First-principles data

## cubic Si(111) on TiO2(110) (P42/mnm)
r2SCAN+rVV10 with HSE06 band edges results
valence band offset ΔEv (positive if lower in TiO2): 2.83 eV
conduction band offset ΔEc (positive if lower in TiO2): 0.569 eV
lab value: the interface of Si with TiO2 (amorphous): conduction band offset 0.1 eV (TiO2's edge is the higher, film); the interface of Si with TiO2 (anatase): valence band offset 1 eV (Si's edge is the higher, film, amorphous interfacial layer present, temperature-dependent leakage current)